Compound & Space group & Theory & Result \\
\hline
intermetallic ScHfAu4 & P4/mmm, tetragonal & r2SCAN & Au–Au nearest-neighbor distance 2.87 Å; distance between the nearest hafnium and gold atoms 2.89 Å; distance between the nearest scandium and gold atoms 2.89 Å \\
BaNi3Si2 (barium nickel silicide) & C2/m, monoclinic & r2SCAN & distance between the nearest nickel and silicon atoms 2.20 Å; distance between the nearest barium and silicon atoms 3.33 Å \\
SrPtZn2Ga & Imm2 & r2SCAN & distance between the nearest platinum and gallium atoms 2.52 Å; Zn–Zn nearest-neighbor distance 2.53 Å; distance between the nearest strontium and platinum atoms 3.36 Å \\
TaNi15Sb4 (tantalum nickel antimonide) & P4/mmm, tetragonal & r2SCAN & Ni–Ni nearest-neighbor distance 2.55 Å; distance between the nearest tantalum and nickel atoms 2.55 Å; distance between the nearest nickel and antimony atoms 2.60 Å \\
intermetallic Hf5Co2 & C2/c, monoclinic & r2SCAN & distance between the nearest hafnium and cobalt atoms 2.51 Å \\
BaAg2In2 & I4/mmm & r2SCAN & distance between the nearest silver and indium atoms 2.82 Å; distance between the nearest barium and silver atoms 3.66 Å \\
C15H11Br2CuN2O & P-1, triclinic & r²SCAN+rVV10 & distance between the nearest copper and bromine atoms 2.39 Å \\
intermetallic BaCa2LaIn4 & R-3m, rhombohedral & r2SCAN & distance between the nearest lanthanum and indium atoms 3.31 Å; distance between the nearest calcium and indium atoms 3.39 Å; distance between the nearest barium and indium atoms 3.50 Å \\